triclinic Zn₁₂GaAl₃Sb₈Te₁₀ in #1, gap: HSE06, wavelength: 1550, height: 310; r²SCAN+rVV10 with the gap of HSE06, with independent particles; largest principal refractive index at 1550 nm: 3.12